Calculated properties

SevenNet-l3i5 (machine-learned potential) gives magnesium dichloride in Pna2_1 a unit-cell volume (12 atoms) of 401.3 Å³.